Calculated properties

[HSE06] orthorhombic Fr₂Sb₂As [Fmmm, No. 69]: mean separation ⟨d⟩ between arsenic and its 2 closest neighbors = 2.577 Å